- Y4Bi2AsP (P2/m): r²SCAN+rVV10 nearest neighbours (Y–P) 2.89 Å, nearest neighbours (Y–As) 2.92 Å, nearest neighbours (Y–Bi) 3.10 Å
- AgZnScF6 (P-31c): r2SCAN nearest neighbours (Sc–F) 2.03 Å, nearest neighbours (Zn–F) 2.04 Å, nearest neighbours (Ag–F) 2.47 Å
- CrPa8S17 (C2/m): r2SCAN nearest neighbours (Cr–S) 2.35 Å, nearest neighbours (Pa–S) 2.73 Å
- Sc2NiAs (Amm2): r2SCAN nearest neighbours (Ni–As) 2.49 Å, nearest neighbours (Sc–Ni) 2.69 Å
- Ag2CrTe4 (Imma): r²SCAN+rVV10 nearest neighbours (Cr–Te) 2.70 Å, nearest neighbours (Ag–Te) 2.72 Å
- C16H18Cu3N2O18P4 (P-1): r²SCAN+rVV10 nearest neighbours (H–O) 0.98 Å, nearest neighbours (N–H) 1.04 Å, nearest neighbours (H–C) 1.08 Å, nearest neighbours (C–O) 1.25 Å, nearest neighbours (C–C) 1.38 Å, nearest neighbours (P–O) 1.51 Å
- melilite-type Ca2BeSi2O7: r2SCAN nearest neighbours (Si–O) 1.60 Å, nearest neighbours (Be–O) 1.65 Å, nearest neighbours (Ca–O) 2.35 Å
- Sc4C2P (Cmcm): r2SCAN nearest neighbours (Sc–C) 2.24 Å, nearest neighbours (Sc–P) 2.60 Å
- CdMnCl6 (R-3m): r²SCAN+U+rVV10 nearest neighbours (Mn–Cl) 2.30 Å, nearest neighbours (Cd–Cl) 2.62 Å
- CsTl(SH)2 (I4/m): r²SCAN+rVV10 nearest neighbours (H–S) 1.36 Å, nearest neighbours (Tl–S) 3.15 Å, nearest neighbours (Cs–S) 3.50 Å
- Sr3HgIn (Cmcm): r2SCAN nearest neighbours (Sr–Hg) 3.41 Å, nearest neighbours (Sr–In) 3.42 Å
- K2NpSnS4 (P2/m): r²SCAN+rVV10 nearest neighbours (Np–S) 2.67 Å, nearest neighbours (Sn–S) 2.88 Å, nearest neighbours (K–S) 3.12 Å